Simulation summary

Q: What does r²SCAN + SOC give for monoclinic CrKCsO4 [P21/m]?
A: The r²SCAN energy gap with spin-orbit interaction is 3.48 eV.